DFT results

When α-ZrSi is calculated with DFT (LDA) (remark: doubtful: it includes the strain energy of another functional's geometry), the formation energy from the elements is -1.01 eV/atom. In the lab, it shows a formation enthalpy of -37 kcal/mol (FeB type, 298 K).